1. Cd2GeSiAs4 (I-42m): MACE-MPA-0 (machine-learned potential) bulk elastic modulus 51 GPa
2. La3SbN2 (Pmmn), negative charge carriers (e⁻): HSE06 + spin-orbit coupling maximum power factor per unit relaxation time (PF/τ) at 300 K 3.3 ×10¹⁰ W/(m K² s), maximum power factor per unit relaxation time (PF/τ) at 600 K 8.5 ×10¹⁰ W/(m K² s), maximum power factor per unit relaxation time (PF/τ) at 900 K 16 ×10¹⁰ W/(m K² s)
3. Y2ScPdGa3Ge2 (Amm2): r²SCAN maximum ρλ over the transport axes 22.8 ×10⁻¹⁶ Ω m²
4. Sr2MgH6 (P-3m1): PBEsol V/N 11.7 Å³ per atom
5. Ho2SiI2 (R-3m): r2SCAN+rVV10 in-plane (ab) electron effective mass 0.21 mₑ, electron effective mass along c 6.8 mₑ
6. Co4Al11 (P-1): r²SCAN reflectivity (450 nm) 50 %, reflectivity (550 nm) 50 %, reflectivity (633 nm) 51 %, reflectivity (650 nm) 51 %
7. Lu9Al3O2 (P-3m1): WC electronic density of states near the Fermi level (within about 0.4 eV) 0.695 states/eV per atom
8. Ba3Si2P4 (C2/c): r2SCAN+rVV10 bulk elastic modulus 50 GPa
9. YCu3O2(SeO3)2Cl (Pmmn): r²SCAN stiffness coefficient c11 147 GPa, stiffness coefficient c12 76.5 GPa, stiffness coefficient c13 70.5 GPa, stiffness coefficient c22 156 GPa, stiffness coefficient c23 60.8 GPa, stiffness coefficient c33 133 GPa
10. TlSb2I3 (C2/m): r2SCAN+rVV10 E_form -0.35 eV atom⁻¹
11. AuZn (Pm-3m), on the lattice of AuCu: PBEsol computed band-gap energy 0.00 eV; vs experiment: unstrained AuZn (CsCl type, Pm-3m): band gap 0 eV (a metal, no gap)
12. Y2RhAuC (P4/mmm): r²SCAN Fermi-level DOS projected onto Y 4d orbitals (per eV per Y atom) 0.32, Fermi-level DOS projected onto Rh 4d orbitals (per eV per Rh atom) 0.23, Fermi-level DOS projected onto Au 5d orbitals (per eV per Au atom) 0.037, Fermi-level DOS projected onto C 2p orbitals (per eV per C atom) 0.093